formula; functional; remark; specific mass [g cm⁻³]
melt-quenched amorphous Ga0.41In0.31Ge0.15Sn0.13O1.64; r2SCAN+rVV10; a learned potential made the glass; 5.92